Simulation summary

* KSn (I41/acd): r²SCAN K 3p PDOS per atom integrated over occupied states 6.0, occupied K 3p band centre relative to the VBM -15.17 eV, Sn 5s PDOS per atom integrated over occupied states 1.6, occupied Sn 5s band centre relative to the VBM -6.23 eV, Sn 5p PDOS per atom integrated over occupied states 3.0, occupied Sn 5p band centre relative to the VBM -1.42 eV
* ScAuGaAl (No. 47): r²SCAN Ga 4p PDOS per atom integrated over occupied states 2.4, occupied Ga 4p band centre relative to E_F -3.32 eV, Al 3p PDOS per atom integrated over occupied states 2.2, occupied Al 3p band centre relative to E_F -3.67 eV
* Y₃FeAl₃Sn₂ (No. 189): r²SCAN Y 4d PDOS per atom integrated over occupied states 2.2, occupied Y 4d band centre relative to E_F -2.18 eV, Fe 3d PDOS per atom integrated over occupied states 6.9, occupied Fe 3d band centre relative to E_F -1.90 eV, Al 3p PDOS per atom integrated over occupied states 2.2, occupied Al 3p band centre relative to E_F -3.07 eV
* Mg2Pd5Sb (Pbam): r²SCAN Pd 4d PDOS per atom integrated over occupied states 9.5, occupied Pd 4d band centre relative to E_F -3.26 eV, Sb 5s PDOS per atom integrated over occupied states 1.6, occupied Sb 5s band centre relative to E_F -10.65 eV, Sb 5p PDOS per atom integrated over occupied states 3.6, occupied Sb 5p band centre relative to E_F -4.66 eV
* ScCoPdGa (No. 216): r²SCAN Ga 4s PDOS per atom integrated over occupied states 1.2, occupied Ga 4s band centre relative to E_F -7.05 eV, Ga 4p PDOS per atom integrated over occupied states 2.7, occupied Ga 4p band centre relative to E_F -3.06 eV
* HfTiMn2 (P4/mmm): r²SCAN Hf 5d PDOS per atom integrated over occupied states 3.2, occupied Hf 5d band centre relative to E_F -2.06 eV, Ti 3d PDOS per atom integrated over occupied states 3.0, occupied Ti 3d band centre relative to E_F -1.59 eV, Mn 3d PDOS per atom integrated over occupied states 5.7, occupied Mn 3d band centre relative to E_F -2.37 eV
* WMn₂B (No. 63): r²SCAN W 5d PDOS per atom integrated over occupied states 5.0, occupied W 5d band centre relative to E_F -3.08 eV, Mn 3d PDOS per atom integrated over occupied states 5.8, occupied Mn 3d band centre relative to E_F -2.26 eV, B 2p PDOS per atom integrated over occupied states 2.8, occupied B 2p band centre relative to E_F -4.17 eV
* BaLaCuTiO6 (Pmma): r²SCAN Ba 5p PDOS per atom integrated over occupied states 5.9, occupied Ba 5p band centre relative to the VBM -10.52 eV, La 5d PDOS per atom integrated over occupied states 1.1, occupied La 5d band centre relative to the VBM -2.89 eV, La 4f PDOS per atom integrated over occupied states 0.2, occupied La 4f band centre relative to the VBM -1.96 eV
* Ba4CeZr3O12 (Im-3m): r²SCAN Zr 4d PDOS per atom integrated over occupied states 1.8, occupied Zr 4d band centre relative to the VBM -2.57 eV, O 2p PDOS per atom integrated over occupied states 5.0, occupied O 2p band centre relative to the VBM -1.57 eV
* Ba₇Pd(BO₃)₆ (No. 148): r²SCAN Ba 5p PDOS per atom integrated over occupied states 5.9, occupied Ba 5p band centre relative to the VBM -10.38 eV, Pd 4d PDOS per atom integrated over occupied states 8.0, occupied Pd 4d band centre relative to the VBM -3.30 eV, B 2p PDOS per atom integrated over occupied states 1.1, occupied B 2p band centre relative to the VBM -3.82 eV
* SrPdZnGa (R3m): r²SCAN Pd 4d PDOS per atom integrated over occupied states 9.5, occupied Pd 4d band centre relative to E_F -3.16 eV, Zn 3d PDOS per atom integrated over occupied states 10, occupied Zn 3d band centre relative to E_F -7.34 eV, Ga 4s PDOS per atom integrated over occupied states 1.5, occupied Ga 4s band centre relative to E_F -6.13 eV
* Zr₃TiNb₃N₈ (No. 166): r²SCAN Zr 4d PDOS per atom integrated over occupied states 2.3, occupied Zr 4d band centre relative to E_F -4.70 eV, Ti 3d PDOS per atom integrated over occupied states 2.3, occupied Ti 3d band centre relative to E_F -4.18 eV, Nb 4d PDOS per atom integrated over occupied states 3.3, occupied Nb 4d band centre relative to E_F -4.34 eV
* Y₂Sc₄C₃Bi₃ (No. 15): r²SCAN Y 4d PDOS per atom integrated over occupied states 2.0, Sc 3d PDOS per atom integrated over occupied states 1.7, C 2p PDOS per atom integrated over occupied states 3.5, occupied C 2p band centre relative to E_F -2.22 eV, Bi 6s PDOS per atom integrated over occupied states 1.7, occupied Bi 6s band centre relative to E_F -11.40 eV
* Ba2Pt6GaSi (R-3m): r²SCAN Ga 4p PDOS per atom integrated over occupied states 2.5, occupied Ga 4p band centre relative to E_F -3.43 eV, Si 3p PDOS per atom integrated over occupied states 3.0, occupied Si 3p band centre relative to E_F -4.38 eV
* Nb2MnFe3 (R-3m): r²SCAN Nb 4d PDOS per atom integrated over occupied states 4.4, occupied Nb 4d band centre relative to E_F -2.24 eV, Mn 3d PDOS per atom integrated over occupied states 5.7, occupied Mn 3d band centre relative to E_F -2.59 eV, Fe 3d PDOS per atom integrated over occupied states 6.7, occupied Fe 3d band centre relative to E_F -2.74 eV
* Lu₃Ni₇B₂ (No. 194): r²SCAN Lu 5d PDOS per atom integrated over occupied states 2.3, occupied Lu 5d band centre relative to E_F -2.94 eV, Lu 4f PDOS per atom integrated over occupied states 14, occupied Lu 4f band centre relative to E_F -4.78 eV, Ni 3d PDOS per atom integrated over occupied states 8.8, occupied Ni 3d band centre relative to E_F -2.44 eV
* BaNi₁₂P₆ (No. 166): r²SCAN Ba 5p PDOS per atom integrated over occupied states 6.0, occupied Ba 5p band centre relative to E_F -13.35 eV, Ni 3d PDOS per atom integrated over occupied states 8.9, occupied Ni 3d band centre relative to E_F -2.45 eV, P 3p PDOS per atom integrated over occupied states 3.9, occupied P 3p band centre relative to E_F -5.57 eV
* K₂SnO₂ (No. 19): r²SCAN O 2p PDOS per atom integrated over occupied states 5.1, occupied O 2p band centre relative to the VBM -2.24 eV
* Mg4RhGa (I4/mcm): r²SCAN Rh 4d PDOS per atom integrated over occupied states 8.9, occupied Rh 4d band centre relative to E_F -2.47 eV, Ga 4s PDOS per atom integrated over occupied states 1.5, occupied Ga 4s band centre relative to E_F -6.82 eV, Ga 4p PDOS per atom integrated over occupied states 3.5, occupied Ga 4p band centre relative to E_F -2.58 eV
* Mn₂Fe₅AlB₂ (No. 127): r²SCAN Mn 3d PDOS per atom integrated over occupied states 5.5, occupied Mn 3d band centre relative to E_F -3.11 eV, Fe 3d PDOS per atom integrated over occupied states 6.9, occupied Fe 3d band centre relative to E_F -2.40 eV, Al 3p PDOS per atom integrated over occupied states 2.5, occupied Al 3p band centre relative to E_F -3.91 eV
* Ca₂Rh₃CuSn₄ (No. 115): r²SCAN Sn 5p PDOS per atom integrated over occupied states 2.9, occupied Sn 5p band centre relative to E_F -3.08 eV
* Re₃Te₄Br (No. 2): r2SCAN+rVV10 Re 5d PDOS per atom integrated over occupied states 5.9, occupied Re 5d band centre relative to the VBM -3.38 eV, Te 5s PDOS per atom integrated over occupied states 1.8, occupied Te 5s band centre relative to the VBM -11.47 eV, Te 5p PDOS per atom integrated over occupied states 4.1, occupied Te 5p band centre relative to the VBM -3.26 eV
* Rb₄NpSe₅ (No. 79): r2SCAN+rVV10 Rb 4p PDOS per atom integrated over occupied states 6.0, occupied Rb 4p band centre relative to E_F -10.40 eV, Np 6d PDOS per atom integrated over occupied states 2.6, Np 5f PDOS per atom integrated over occupied states 3.9, occupied Np 5f band centre relative to E_F -1.01 eV, Se 4p PDOS per atom integrated over occupied states 4.7
* BaSrPd2Tl4 (Amm2): r²SCAN Ba 5p PDOS per atom integrated over occupied states 5.9, occupied Ba 5p band centre relative to E_F -14.08 eV, Pd 4d PDOS per atom integrated over occupied states 9.4, occupied Pd 4d band centre relative to E_F -2.82 eV, Tl 6s PDOS per atom integrated over occupied states 1.5, occupied Tl 6s band centre relative to E_F -6.52 eV